Within r2SCAN+rVV10 with HSE06 band edges, a tetragonal BaTiO3(100)/cubic GeTe(110) heterostructure is found to have a valence band offset of BaTiO3 with respect to GeTe of -3.37 eV and a conduction band offset of BaTiO3 with respect to GeTe of -0.37 eV.
Within r2SCAN+rVV10, Cl7Cs3Os (P4/mbm, tetragonal) is found to have a mean Bader effective charge Q_B of Cs of 0.88 e, a mean Bader effective charge Q_B of Os of 1.53 e and a mean Bader effective charge Q_B of Cl of -0.60 e.
Within r²SCAN, Pd3B deposited on c-BN(001) is found to have an energy per unit interface area of 3.97 J m-2.
Within r2SCAN+U, Mg30NbVO32 (P4/mmm) is found to have an average electron effective mass of 0.37 m₀.